Formula  Symmetry  Method  Result
TaNiGe  P4/nmm, tetragonal  DFT (r2SCAN)  unit cell volume (Z = 2) 84.66 Å³
Sb$_{2}$Al$_{5}$P$_{4}$As$_{3}$  R3m, rhombohedral  GFN1-xTB (tight binding)  unit cell volume (hexagonal axes, Z = 3) 965.5 Å³; volume per atom 22.99 Å³
CsBeAs  P6$_{3}$/mmc, hexagonal  vdW-DF3-opt1  unit cell volume (Z = 2) 153.9 Å³; volume per atom 25.65 Å³
Ga$_{6}$As$_{5}$N  P31m, trigonal  r2SCAN+rVV10  unit cell volume 242.0 Å³; number of formula units Z 1
Zr$_{2}$TaNbN$_{4}$  Pmm2, orthorhombic  r2SCAN+rVV10  unit cell volume 90.48 Å³; number of formula units Z 1
KVOF$_{4}$  P2$_{1}$/c, monoclinic  DFT (r2SCAN)  unit cell volume 402.6 Å³; number of formula units Z 4; volume per atom 14.38 Å³
Gd$_{3}$MgN  Pm$\bar{3}$m, cubic  r2SCAN+rVV10  unit cell volume 118.5 Å³; number of formula units Z 1
CaCu$_{3}$SiGe$_{3}$O$_{12}$  R$\bar{3}$, rhombohedral  DFT (r2SCAN)  unit cell volume (hexagonal axes, Z = 3) 548.2 Å³
Ta$_{7}$NbPt$_{4}$  I4mm, tetragonal  PET-OMat-S (machine-learned potential)  unit cell volume 418.8 Å³; number of formula units Z 2; volume per atom 17.45 Å³
CdHg$_{3}$TeSe$_{3}$  Cm, monoclinic  Stillinger-Weber (force field)  unit cell volume 470.2 Å³; number of formula units Z 2
TaNb$_{2}$Sb$_{3}$  Imm2, orthorhombic  HISS  unit cell volume 494.6 Å³; number of formula units Z 4
CsBa$_{2}$Co$_{2}$F$_{11}$  I$\bar{4}$m2, tetragonal  r2SCAN+U  unit cell volume 547.5 Å³; number of atoms in the cell 32; volume per atom 17.11 Å³
MgS  R3m, rhombohedral  DFT (r2SCAN)  unit cell volume (hexagonal axes, Z = 9) 408.4 Å³
Mo2Se3Te  P-3m1  PET-OMat-S+D3(BJ) (machine-learned potential)  unit cell volume (12 atoms) 250.3 Å³
ScBN$_{2}$  C2/m, monoclinic  DFT-PBE  unit cell volume (16 atoms) 150.3 Å³; volume per atom 9.396 Å³
ordered In$_{0.5}$Ga$_{0.5}$Bi  I$\bar{4}$2d, tetragonal  r2SCAN+rVV10  unit cell volume (16 atoms) 553.6 Å³
Ti$_{5}$MoN$_{6}$  C2/m, monoclinic  PET-OMat-S (machine-learned potential)  unit cell volume 232.7 Å³; number of formula units Z 2; volume per atom 9.694 Å³
CsKH2F4  I422  DFT-PBEsol  unit cell volume 256.7 Å³; number of formula units Z 2
Gd2GaSbO7  Imma  PBE+U  unit cell volume 561.4 Å³; number of atoms in the cell 44; volume per atom 12.76 Å³
MgCd$_{4}$S$_{3}$Te$_{2}$  I$\bar{4}$m2, tetragonal  vdW-DF3-opt1  unit cell volume 567.4 Å³; number of formula units Z 2; volume per atom 28.37 Å³
MoSi$_{2}$  Cmcm, orthorhombic  hybrid DFT (HSE06)  unit cell volume 161.2 Å³; number of formula units Z 4
K$_{2}$PtTe$_{2}$  Immm, orthorhombic  DFT-PBE  unit cell volume (Z = 2) 336.7 Å³; volume per atom 33.67 Å³
Y$_{8}$PdZn$_{2}$  C2/m, monoclinic  DFT (r2SCAN)  unit cell volume 596.4 Å³; number of formula units Z 2
Ag$_{3}$Cu$_{2}$NiSn$_{2}$  Amm2, orthorhombic  DFT-PBEsol  unit cell volume (Z = 2) 254.0 Å³
C$_{10}$H$_{2}$I$_{2}$O$_{2}$S$_{2}$  C2/c, monoclinic  r2SCAN+D3(BJ)  unit cell volume (144 atoms) 2302 Å³
ordered VS$_{1.5}$Te$_{0.5}$  P3m1, trigonal  rVV10  unit cell volume 121.5 Å³; number of atoms in the cell 6
La$_{4}$NiOs$_{6}$Pt  R$\bar{3}$m, rhombohedral  DFT (r2SCAN)  unit cell volume (hexagonal axes) 683.6 Å³; number of atoms in the cell 36; volume per atom 18.99 Å³
Nd$_{3}$Co$_{13}$B$_{2}$  P6/mmm, hexagonal  DFT (r2SCAN)  unit cell volume 238.9 Å³; number of atoms in the cell 18
YBrCl$_{4}$  P2$_{1}$, monoclinic  r2SCAN+rVV10  unit cell volume (Z = 2) 306.6 Å³
AgCuAl  F$\bar{4}$3m, cubic  EAM (force field)  unit cell volume (Z = 4) 209.6 Å³; volume per atom 17.47 Å³
Nb$_{3}$Te$_{4}$  Pm$\bar{3}$m, cubic  DFT-PBEsol  unit cell volume (7 atoms) 171.8 Å³
Ba$_{6}$Ga$_{5}$  Immm, orthorhombic  DFT (r2SCAN)  unit cell volume 819.5 Å³; number of formula units Z 2